{"formula": "Ir2Co3Si5", "sg": "P4/mmm, tetragonal", "xc": "r2SCAN+rVV10", "unit cell volume [Å³]": 115.0, "number of formula units Z": 1}
{"formula": "A15 GaNb3", "xc": "SevenNet-0 (machine-learned potential)", "unit cell volume [Å³]": 140.3, "number of formula units Z": 2}
{"formula": "AlS (aluminum monosulfide)", "sg": "P63/mmc, hexagonal", "xc": "DFT-LDA", "unit cell volume (8 atoms) [Å³]": 167.3, "volume per atom [Å³]": 20.92}
{"formula": "CoAl3", "sg": "P-3m1", "xc": "EAM (force field)", "unit cell volume (Z = 1) [Å³]": 56.41}
{"formula": "Al2TaSc", "sg": "Pmn21, orthorhombic", "xc": "DFT (PBEsol)", "unit cell volume (8 atoms) [Å³]": 146.9}
{"formula": "SnSr3O", "sg": "R-3m, rhombohedral", "xc": "r2SCAN+rVV10", "unit cell volume (hexagonal axes, Z = 9) [Å³]": 1228, "volume per atom [Å³]": 27.30}
{"formula": "Ca2BaI3Br3", "sg": "P21/m, monoclinic", "xc": "DFT (PBE)", "unit cell volume (Z = 2) [Å³]": 1042}
{"formula": "Zr3Hf4N7", "sg": "R-3m, rhombohedral", "xc": "r2SCAN meta-GGA", "unit cell volume (hexagonal axes, 42 atoms) [Å³]": 493.3, "volume per atom [Å³]": 11.75}
{"formula": "Hg3Au", "sg": "Pm-3m, cubic", "xc": "PET-OMat-S (machine-learned potential)", "unit cell volume (Z = 1) [Å³]": 90.45}
{"formula": "IrGdK2O6", "sg": "Fm-3m, cubic", "xc": "r2SCAN meta-GGA", "unit cell volume (40 atoms) [Å³]": 572.0}
{"formula": "TaZrWMo", "sg": "F-43m", "xc": "r2SCAN meta-GGA", "unit cell volume [Å³]": 281.8, "number of atoms in the cell": 16}
{"formula": "Mn2VF6", "sg": "C2/m", "xc": "r2SCAN meta-GGA", "unit cell volume (36 atoms) [Å³]": 460.4}
{"formula": "Sc2TaVO8", "sg": "I-4", "xc": "r2SCAN meta-GGA", "unit cell volume (Z = 2) [Å³]": 256.5}
{"formula": "Cd4Rb4O2Se3S", "sg": "P1, triclinic", "xc": "r2SCAN meta-GGA", "unit cell volume (Z = 1) [Å³]": 376.6, "volume per atom [Å³]": 26.90}
{"formula": "Si3Ge7", "sg": "I-4m2", "xc": "DFT (PBEsol)", "unit cell volume [Å³]": 437.5, "number of formula units Z": 2}
{"formula": "PtCoCa2N", "sg": "P4/mmm, tetragonal", "xc": "DFT (PBEsol)", "unit cell volume [Å³]": 83.95, "number of atoms in the cell": 5, "volume per atom [Å³]": 16.79}
{"formula": "Nb2ScCaN4", "sg": "P-3m1, trigonal", "xc": "r2SCAN meta-GGA", "unit cell volume [Å³]": 91.20, "number of atoms in the cell": 8, "volume per atom [Å³]": 11.40}
{"formula": "CaIrO3 (calcium iridate)", "sg": "Cmcm, orthorhombic", "xc": "LAK", "unit cell volume (Z = 4) [Å³]": 234.8}
{"formula": "GaSc2YN4", "sg": "Cmmm, orthorhombic", "xc": "DFT (PBEsol)", "unit cell volume (16 atoms) [Å³]": 185.1}
{"formula": "Ba2Sb2Te5", "sg": "P21, monoclinic", "xc": "r2SCAN meta-GGA", "unit cell volume (Z = 4) [Å³]": 1374}
{"formula": "Pt4Y3Ge4", "sg": "Immm, orthorhombic", "xc": "r2SCAN meta-GGA", "unit cell volume (Z = 2) [Å³]": 409.0, "volume per atom [Å³]": 18.59}
{"formula": "PdSe (palladium(II) selenide)", "sg": "P63/mmc, hexagonal", "xc": "DFT (PBEsol)", "unit cell volume [Å³]": 71.49, "number of formula units Z": 2, "volume per atom [Å³]": 17.87}
{"formula": "GaAlAs2", "sg": "P3m1, trigonal", "xc": "DFT-LDA", "unit cell volume (4 atoms) [Å³]": 89.05}
{"formula": "PtNi3La2Si2Ge2", "sg": "I212121, orthorhombic", "xc": "r2SCAN meta-GGA", "unit cell volume [Å³]": 682.4, "number of atoms in the cell": 40, "volume per atom [Å³]": 17.06}
{"formula": "HfMg2Sc3", "sg": "P4/mmm, tetragonal", "xc": "r2SCAN meta-GGA", "unit cell volume [Å³]": 140.4, "number of atoms in the cell": 6}
{"formula": "GaIn4Sb5", "sg": "Imm2, orthorhombic", "xc": "HSE06 hybrid DFT", "unit cell volume [Å³]": 675.7, "number of formula units Z": 2, "volume per atom [Å³]": 33.78}
{"formula": "ZrHfH4S4", "sg": "C2/m, monoclinic", "xc": "BEEF-vdW", "unit cell volume [Å³]": 416.4, "number of formula units Z": 2}
{"formula": "AgRbPo", "sg": "P4/nmm, tetragonal", "xc": "r2SCAN meta-GGA", "unit cell volume [Å³]": 212.8, "number of formula units Z": 2}
{"formula": "LuRu3Si2", "sg": "P6/mmm", "xc": "r2SCAN meta-GGA", "unit cell volume [Å³]": 94.08, "number of atoms in the cell": 6}
{"formula": "Pd5Mn2Sc", "sg": "I4/mmm, tetragonal", "xc": "r2SCAN meta-GGA", "unit cell volume [Å³]": 244.3, "number of atoms in the cell": 16}
{"formula": "AuPTeI", "sg": "Pmc21, orthorhombic", "xc": "DFT (PBE)", "unit cell volume [Å³]": 238.0, "number of formula units Z": 2, "volume per atom [Å³]": 29.75}
{"formula": "La4BiO4Br", "sg": "Imma", "xc": "r2SCAN meta-GGA", "unit cell volume (40 atoms) [Å³]": 907.2}